Simulation summary

DFT-r2SCAN gives In₂Mg₂Ac (space group I4/mmm, No. 139) a number of electrons in occupied 6d states per Ac atom of 2.2, an occupied Ac 6d band centre relative to EF of -2.00 eV, a number of electrons in occupied 5f states per Ac atom of 0.3, an occupied Ac 5f band centre relative to EF of -2.34 eV, a number of electrons in occupied 5s states per In atom of 1.3 and an occupied In 5s band centre relative to EF of -5.82 eV. DFT-r2SCAN gives Rh₃Se₄ (space group C2/m, No. 12) a number of electrons in occupied 4d states per Rh atom of 8.1, an occupied Rh 4d band centre relative to EF of -2.75 eV, a number of electrons in occupied 4p states per Se atom of 4.3 and an occupied Se 4p band centre relative to EF of -4.28 eV. r2SCAN+U+rVV10 gives Ti₃BrCl₇ (space group P1, No. 1) a number of electrons in occupied 3d states per Ti atom of 2.5, an occupied Ti 3d band center relative to the valence band maximum of -2.56 eV, a number of electrons in occupied 4p states per Br atom of 5.3, an occupied Br 4p band center relative to the valence band maximum of -3.86 eV, a number of electrons in occupied 3p states per Cl atom of 5.4 and an occupied Cl 3p band center relative to the valence band maximum of -3.95 eV. DFT-r2SCAN gives Ca(AsF6)(BF4) (space group Pnma) a number of electrons in occupied 2p states per B atom of 0.8, an occupied B 2p band center relative to the valence band maximum of -4.40 eV, a number of electrons in occupied 4s states per As atom of 0.6, an occupied As 4s band center relative to the valence band maximum of -8.82 eV, a number of electrons in occupied 4p states per As atom of 0.9 and an occupied As 4p band center relative to the valence band maximum of -5.05 eV. r2SCAN+rVV10 gives Pu₂MnTl₃Se₆ (space group C2/m, No. 12) a number of electrons in occupied 6s states per Tl atom of 1.9, an occupied Tl 6s band centre relative to EF of -4.87 eV, a number of electrons in occupied 6p states per Tl atom of 1.0, a number of electrons in occupied 3d states per Mn atom of 5.3, an occupied Mn 3d band centre relative to EF of -3.33 eV and a number of electrons in occupied 6d states per Pu atom of 2.2. DFT-r2SCAN gives Ba2Pt4CuGa3 (space group P-4m2) a number of electrons in occupied 4s states per Ga atom of 1.4, an occupied Ga 4s band centre relative to EF of -6.58 eV, a number of electrons in occupied 4p states per Ga atom of 2.3 and an occupied Ga 4p band centre relative to EF of -3.35 eV. DFT-r2SCAN gives WCrB (space group Pnma) a number of electrons in occupied 5d states per W atom of 4.9, an occupied W 5d band centre relative to EF of -3.81 eV, a number of electrons in occupied 3d states per Cr atom of 5.1, an occupied Cr 3d band centre relative to EF of -2.90 eV, a number of electrons in occupied 2p states per B atom of 2.6 and an occupied B 2p band centre relative to EF of -4.54 eV. DFT-r2SCAN gives WPt6In (space group P4/mmm) a number of electrons in occupied 5d states per W atom of 4.7, an occupied W 5d band centre relative to EF of -4.20 eV, a number of electrons in occupied 5d states per Pt atom of 9.0, an occupied Pt 5d band centre relative to EF of -4.02 eV, a number of electrons in occupied 5s states per In atom of 1.2 and an occupied In 5s band centre relative to EF of -6.98 eV. r2SCAN+rVV10 predicts that Ga₂TeSeS (space group Cc, No. 9) has a number of electrons in occupied 4s states per Ga atom of 1.0, an occupied Ga 4s band center relative to the valence band maximum of -7.34 eV, a number of electrons in occupied 4p states per Ga atom of 1.8, a number of electrons in occupied 5s states per Te atom of 1.7, an occupied Te 5s band center relative to the valence band maximum of -10.85 eV and a number of electrons in occupied 5p states per Te atom of 4.2. DFT-r2SCAN gives InCu₂SrS₄ (space group I-42m, No. 121) a number of electrons in occupied 3d states per Cu atom of 9.6, an occupied Cu 3d band centre relative to EF of -2.35 eV, a number of electrons in occupied 5s states per In atom of 1.0, an occupied In 5s band centre relative to EF of -7.08 eV, a number of electrons in occupied 5p states per In atom of 1.6 and a number of electrons in occupied 3p states per S atom of 4.9. r2SCAN+rVV10 predicts that C₁₉H₁₆N₂O₂S (space group P-1, No. 2) has a number of electrons in occupied 2p states per C atom of 2.7, an occupied C 2p band center relative to the valence band maximum of -5.78 eV, a number of electrons in occupied 1s states per H atom of 0.7, an occupied H 1s band center relative to the valence band maximum of -6.40 eV, a number of electrons in occupied 2p states per O atom of 4.3 and an occupied O 2p band center relative to the valence band maximum of -5.17 eV. DFT-r2SCAN predicts that Ga₂SiS (space group I-42d, No. 122) has a number of electrons in occupied 4s states per Ga atom of 1.1, an occupied Ga 4s band center relative to the valence band maximum of -6.43 eV, a number of electrons in occupied 4p states per Ga atom of 1.8, a number of electrons in occupied 3p states per Si atom of 3.0, an occupied Si 3p band center relative to the valence band maximum of -2.27 eV and a number of electrons in occupied 3p states per S atom of 4.5.